First-principles data

HISS gives the Pb$_7$S$_5$Se$_2$(100) surface in P$\bar{1}$ (8.2 Å film) a conduction band minimum below the vacuum level of 3.4 eV. DFT (r2SCAN) predicts that the SrSc$_2$S$_4$(101) surface in Pnma (terminated by S over ScS, from the bulk band edges) has a conduction band minimum below the vacuum level of 4.3 eV. DFT (r2SCAN) predicts that the (131) surface of Ag2Zr(SeO3)2F2 in Cmce (ending in F over SeO2, from the bulk band edges) has a conduction band minimum below the vacuum level of 3.7 eV. r2SCAN+rVV10 gives a free-standing 2D crystal of Mg$_2$VI$_6$ in C2/m (2 layers) a conduction band minimum below the vacuum level of 3.1 eV. hybrid DFT (HSE06) predicts that the spinel CdFe$_2$O$_4$(311) surface (terminated by a half layer of O over O, from the bulk band edges) has a conduction band minimum below the vacuum level of 3.0 eV. DFT (r2SCAN) gives the (11-20) surface of HgIn4P4S in R3m (6.2 Å film) a conduction band minimum below the vacuum level of 4.4 eV. hybrid DFT (HSE06) predicts that the (100) surface of Sn2IF3 in Cmcm (ending in half a plane of Sn2IF3 over Sn2IF3, from the bulk band edges) has a conduction band minimum below the vacuum level of 2.6 eV. DFT (r2SCAN) gives the K$_3$Na$_3$Bi$_2$(11$\bar{2}$0) surface in P3m1 (14.1 Å film) a conduction band minimum below the vacuum level of 2.4 eV. HSE12 predicts that the PtSnS(100) surface in Pca2$_1$ (12.2 Å film) has a conduction band minimum below the vacuum level of 4.4 eV. hybrid DFT (HSE06) predicts that the low-temperature orthorhombic La$_2$NiO$_4$(010) surface (terminated by O over La, from the bulk band edges) has a conduction band minimum below the vacuum level of 0.6 eV. r2SCAN+rVV10 gives the (001) surface of In2TeS2 in I41md (ending in half a plane of In over Te, from the bulk band edges) a conduction band minimum below the vacuum level of 3.5 eV. hybrid DFT (HSE06) predicts that the Bi$_2$TeO$_6$(001) surface in Cmce (terminated by a half layer of Bi$_2$Te over O, from the bulk band edges) has a conduction band minimum below the vacuum level of 3.1 eV. DFT (r2SCAN) gives the SrAl$_2$O$_4$(001) surface in C2 (terminated by Sr over O, from the bulk band edges) a conduction band minimum below the vacuum level of 1.4 eV. DFT (r2SCAN) gives a (110)-oriented surface of Sc$_2$VO$_4$(AsO$_4$) in I$\bar{4}$m2 (terminated by 2 O over ScAs, from the bulk band edges) a conduction band minimum below the vacuum level of 4.9 eV. hybrid DFT (HSE06) predicts that the Na$_2$ZrGe$_2$O$_7$(1$\bar{1}$0) surface in P$\bar{1}$ (terminated by O over O and Na, from the bulk band edges) has a conduction band minimum below the vacuum level of 1.9 eV. DFT (r2SCAN) predicts that the Cu$_2$CdSnSeS$_3$(20$\bar{1}$) surface in Cm (terminated by Cu$_2$SeS over CdSnS$_2$, from the bulk band edges) has a conduction band minimum below the vacuum level of 5.4 eV. hybrid DFT (HSE06) predicts that a Na3HoCl6(10-1) slab in P2_1/c, monoclinic (terminated by Cl over Cl, from the bulk band edges) (remark: 4f levels left out) has a conduction band minimum below the vacuum level of 2.0 eV. hybrid DFT (HSE06) predicts that the (001) surface of Cd2TeSe in I-42d (ending in half a plane of Cd over TeSe, from the bulk band edges) has a conduction band minimum below the vacuum level of 4.2 eV. hybrid DFT (HSE06) gives the AgCd$_2$GaTe$_4$(001) surface in I$\bar{4}$2m (terminated by a half layer of Cd over 2 Te, from the bulk band edges) a conduction band minimum below the vacuum level of 3.9 eV. DFT (r2SCAN) gives the (10-2) surface of YP5 in P21/m (ending in half a plane of P over YP2, from the bulk band edges) a conduction band minimum below the vacuum level of 5.4 eV. DFT (r2SCAN) gives the β-SbO$_2$(11$\bar{1}$) surface (terminated by O (out of SbO) over Sb (out of SbO) and O, from the bulk band edges) a conduction band minimum below the vacuum level of 3.6 eV. hybrid DFT (HSE06) gives the SrVN$_2$(001) surface in P2$_1$/c (terminated by Sr over N, from the bulk band edges) a conduction band minimum below the vacuum level of 1.4 eV. HSE12s predicts that a sheet of BaPb2C2O6F2 in R-3m (2 layers) has a conduction band minimum below the vacuum level of 1.1 eV. hybrid DFT (HSE06) gives the defect-spinel Al$_2$S$_3$(110) surface (terminated by a half layer of Al over Al$_3$S$_6$, from the bulk band edges) a conduction band minimum below the vacuum level of 4.0 eV. TM predicts that the Na$_4$SnSe$_4$(001) surface in P$\bar{4}$2$_1$c (3.6 Å film) has a conduction band minimum below the vacuum level of 3.5 eV. hybrid DFT (HSE06) gives the NiSc$_7$Br$_{12}$(31$\bar{4}$2) surface in R$\bar{3}$ (terminated by Sc over NiSc$_5$Br$_{12}$, from the bulk band edges) a conduction band minimum below the vacuum level of 3.1 eV. hybrid DFT (HSE06) gives the diamond cubic Si(111) surface (terminated by Si over Si, from the bulk band edges) a conduction band minimum below the vacuum level of 4.1 eV. In experiments on it, the surface electron affinity is 4.05 eV ((111) face). DFT (r2SCAN) gives the MnAlSi(001) surface in I4mm (terminated by Al over Mn, from the bulk band edges) a conduction band minimum below the vacuum level of 2.7 eV. DFT (r2SCAN) gives the HgBeSe$_2$(110) surface in I$\bar{4}$2d (terminated by Se over HgBe, from the bulk band edges) a conduction band minimum below the vacuum level of 4.4 eV. hybrid DFT (HSE06) gives the Sn$_3$Sb$_2$Se$_6$(10$\bar{1}$1) surface in P$\bar{3}$1m (9.3 Å film) (remark: doubtful: this k-mesh is coarse for a metal) a conduction band minimum below the vacuum level of 3.6 eV. DFT (r2SCAN) gives the (11-20) surface of LaYBi2 in R-3m (9.1 Å film) a conduction band minimum below the vacuum level of 3.6 eV. DFT (r2SCAN) gives a (001)-oriented surface of Hg-1212 (Ba$_2$CaCu$_2$HgO$_6$) (terminated by O over Ba, from the bulk band edges) a conduction band minimum below the vacuum level of 2.6 eV.